PBEsol + SOC gives D022 HfGa₃ a phonon energy at which the cumulative resistivity at 77 K reaches 50% of its total of 13 meV.
r²SCAN predicts that D022 TiAl3 [I4/mmm] has a phonon energy at which the cumulative resistivity at 77 K reaches 50% of its total of 25 meV.
r²SCAN gives Zr₆O [P3̄1m, no. 162] a phonon energy at which the cumulative resistivity at 77 K reaches 50% of its total of 14 meV.
r²SCAN gives Sc₃MgZn₄ [I4/mmm, no. 139] a phonon energy at which the cumulative resistivity at 77 K reaches 50% of its total of 12 meV.
PBEsol + SOC gives Ir₂ZrIn [I4/mmm, no. 139] a phonon energy at which the cumulative resistivity at 77 K reaches 50% of its total of 12 meV.
PBEsol + SOC gives 1T-SiTe2 [P-3m1] a phonon energy at which the cumulative resistivity at 77 K reaches 50% of its total of 7.4 meV.
r²SCAN predicts that Er₂Mg₂Ru [I4/mmm, no. 139] has a phonon energy at which the cumulative resistivity at 77 K reaches 50% of its total of 14 meV.
r²SCAN gives niobium tin carbide MAX phase a phonon energy at which the cumulative resistivity at 77 K reaches 50% of its total of 16 meV.
r²SCAN gives CaCoIrSi₂ [I4̄m2, no. 119] a phonon energy at which the cumulative resistivity at 77 K reaches 50% of its total of 16 meV.